Calculations on Ca<sub>2</sub>Fe<sub>7</sub>O<sub>11</sub> (space group No. 12) with r²SCAN+U yield a m<sub>e</sub>* of 2.90 m₀.
With r2SCAN, we obtain for V<sub>3</sub>Cr<sub>2</sub>B<sub>6</sub> (space group No. 65) a DOS(E<sub>F</sub>) of 0.50 per eV per atom.